First-principles data

compound	space group	theory	remark	result
PbNi7Ta16O48	P-1	r2SCAN+U	the magnetic order is undecided	net magnetic moment 2.00 μB per formula unit
CsGdSe2	R-3m	r2SCAN+rVV10	-	magnetic moment per formula unit 0.00 μB
monoclinic CuHgF₅	C2/m	HSE06	other calculations of this phase find no net moment	total magnetic moment 2.00 μB per formula unit
infinite-layer YNiO2	P4/mmm	LDA (VWN)	doubtful	magnetic moment 0.00 μB per formula unit